Crystal	Space group	Functional	E_f [eV per atom]	expt.
SrB₄O₇	P1, #1	PBE	-2.58	SrB4O7 (orthorhombic, Pmn21): formation enthalpy = -3332.6 kJ/mol, or -2.8783 eV/atom (298 K)
Ca₂InN	Cmcm, #63	r2SCAN	-0.84	-